Computed values

PBE predicts that zinc-blende GaP (F-43m) (-1.6% biaxial strain in the (001) plane) has a mean electron effective mass of 0.31 m_e. In experiments on GaP (F-43m), the electron mass is 0.25 m_e (n-type, cyclotron mass, B along [100], pulsed-field cyclotron resonance).
MACE-MPA-0 (machine-learned potential) predicts that Al2CuTa (No. 119) has a lowest optical phonon at the zone centre (negative if imaginary) of 110.0 cm⁻¹.
PBE predicts that an isolated sheet of As4P3Br3 (remark: doubtful) has an electron affinity of 4.53 eV.
r2SCAN gives Ti2Sn (P63/mmc) a density of 6.52 g/cm³, a cohesive energy of 4.58 eV/atom and a states at Fermi level of 0.26 per eV per atom.